DFT results

formula  symmetry  method  superconducting gap parameter Δ [meV]  London magnetic penetration depth [nm]  SC coherence length (ξ) [nm]  electronic heat capacity coefficient renormalised by electron-phonon coupling [mJ/(K² mol of formula units)]  electronic density of states N(E$_{F}$) for both spin directions [per eV per atom]  ħω_p [eV]
tetragonal Hf$_{3}$Si$_{2}$  P4/mbm  DFT (r2SCAN)  0.051  66  1100  11  0.66  3.6
orthorhombic AlC$_{3}$Y$_{3}$  Pmma  DFT (r2SCAN)  0.019  70  4100  6.6  0.30  3.3
Hf2ZrN2  R-3m  PBEsol + spin-orbit coupling  0.020  78  3000  4.9  0.31  2.9